According to DFT (r2SCAN), monoclinic AuCu$_6$Pd$_3$ (P2$_1$/m, #11) has a hull distance of 23 meV per atom, an E$_{coh}$ of 4.01 eV atom⁻¹, a total DOS at the Fermi energy of 0.30 per eV per atom, a γ$_{bare}$ of 7.0 mJ/(mol K²), a mass per unit volume of 11.31 g cm⁻³ and a formation energy per atom including spin-orbit coupling of -0.102 eV atom⁻¹.